Computed values

Task: estimate the r2SCAN with HSE06 band edges result for a Si interstitial in β-Lu2Si2O7 (in the growth environment that most promotes this defect) (remark: further charges may be stable).
Answer: E_f(q = +4, E_F = E_VBM) -8.62 eV, E_f(q = +3, E_F = E_VBM) -5.55 eV, E_f(q = +2, E_F = E_VBM) -3.09 eV, E_f(q = +1, E_F = E_VBM) 0.88 eV, E_f(q = 0, E_F = E_VBM) 5.35 eV and E_f(q = -1, E_F = E_VBM) 10.68 eV

Q: What does r2SCAN with HSE06 band edges give for F on O's site in monoclinic Dy2O3 (C2/m) (site 4i at 0.03 0 0.66, in the growth that favours it most) (remark: further charges may be stable)?
A: The E_f(q = +1, E_F = E_VBM) is -4.01 eV and the E_f(q = -1, E_F = E_VBM) is 6.57 eV.

Task: estimate the r2SCAN+rVV10 with HSE06 band edges result for Hg vacancy in Hg3ZnS4 (P-43m) (in the growth that favours it most) (remark: further charges may be stable).
Answer: E_f(q = +4, E_F = E_VBM) 0.30 eV, E_f(q = +3, E_F = E_VBM) 0.68 eV, E_f(q = +2, E_F = E_VBM) 0.86 eV, E_f(q = 0, E_F = E_VBM) 1.84 eV and E_f(q = -2, E_F = E_VBM) 2.81 eV

Task: estimate the r2SCAN with HSE06 band edges result for Mg on the Y site in LuY3O6 (lutetium yttrium oxide) (C2) (Wyckoff 4c, x = 0.0, y = 0.28, z = 0.25, in the chemical potential limit that most favors the defect).
Answer: E_f(q = +1, E_F = E_VBM) 1.92 eV, E_f(q = 0, E_F = E_VBM) 2.35 eV and E_f(q = -1, E_F = E_VBM) 3.40 eV

Q: What does r2SCAN with HSE06 band edges give for Li on the Mg site in Mg8B5N10I (Imma) (8i site, fractional coordinates 0.2, 0.25, 0.03, growth regime where this defect forms most readily) (remark: further charges may be stable)?
A: The E_f(q = 0, E_F = E_VBM) is 2.82 eV and the E_f(q = -1, E_F = E_VBM) is 3.96 eV.

Task: estimate the r2SCAN with HSE06 band edges result for an O-site vacancy in La2Hf2O7 pyrochlore (48f site at (0.42, 0.12, 0.12), most favorable growth conditions for the defect) (remark: further charges may be stable).
Answer: E_f(q = +2, E_F = E_VBM) -7.17 eV, E_f(q = +1, E_F = E_VBM) -3.48 eV and E_f(q = 0, E_F = E_VBM) 0.93 eV

Task: estimate the r2SCAN with HSE06 band edges result for Al vacancy in BeAl2SiN4 (I-42m) (in the growth that favours it most).
Answer: E_f(q = +3, E_F = E_VBM) 3.23 eV, E_f(q = +2, E_F = E_VBM) 4.88 eV, E_f(q = -2, E_F = E_VBM) 12.13 eV and E_f(q = -3, E_F = E_VBM) 15.84 eV

Task: estimate the r2SCAN+rVV10 with HSE06 band edges result for a Se-site vacancy in MgCdTeSe (R3m) (in the growth environment that most promotes this defect) (remark: further charges may be stable).
Answer: E_f(q = +2, E_F = E_VBM) 0.72 eV, E_f(q = 0, E_F = E_VBM) 1.77 eV, E_f(q = -1, E_F = E_VBM) 3.68 eV and E_f(q = -2, E_F = E_VBM) 5.98 eV

Task: estimate the r2SCAN+rVV10 with HSE06 band edges result for Li on the Cd site in Cd5SeS4 (R3m) (lattice site 3a (0 0 0.4), growth environment most favourable for its incorporation).
Answer: E_f(q = +1, E_F = E_VBM) 1.33 eV, E_f(q = 0, E_F = E_VBM) 1.03 eV and E_f(q = -1, E_F = E_VBM) 1.17 eV

Task: estimate the r2SCAN+rVV10 with HSE06 band edges result for Se on the As site in Ba2GeAs2 (P21/c) (lattice site 4e (0.24, 0.6, 0.66), growth environment where the defect forms most readily) (remark: further charges may be stable).
Answer: E_f(q = +1, E_F = E_VBM) 0.71 eV and E_f(q = -1, E_F = E_VBM) 2.03 eV

Task: estimate the r2SCAN with HSE06 band edges result for interstitial H in CuCdGaS3 (Cm) (in the growth that favours it most).
Answer: E_f(q = +1, E_F = E_VBM) 0.84 eV and E_f(q = -1, E_F = E_VBM) 2.94 eV

Task: estimate the r2SCAN with HSE06 band edges result for an Y interstitial in YB3O6 (Ibam) (in the growth environment that most promotes this defect).
Answer: E_f(q = +3, E_F = E_VBM) -4.17 eV, E_f(q = +2, E_F = E_VBM) 0.10 eV, E_f(q = +1, E_F = E_VBM) 3.31 eV, E_f(q = 0, E_F = E_VBM) 8.40 eV, E_f(q = -2, E_F = E_VBM) 19.63 eV and E_f(q = -3, E_F = E_VBM) 25.63 eV

Q: What does r2SCAN with HSE06 band edges give for a Ga-site vacancy in BaGa(BO3)F2 (P63/m) (in the growth environment that most promotes this defect)?
A: The E_f(q = -3, E_F = E_VBM) is 13.99 eV.

Task: estimate the r2SCAN with HSE06 band edges result for an O-site vacancy in Na2HfSi2O7 (P-1) (2i site, fractional coordinates 0.32, 0.78, 0.04, growth regime where this defect forms most readily).
Answer: E_f(q = +2, E_F = E_VBM) -5.52 eV, E_f(q = +1, E_F = E_VBM) -1.67 eV, E_f(q = 0, E_F = E_VBM) 1.33 eV and E_f(q = -1, E_F = E_VBM) 7.45 eV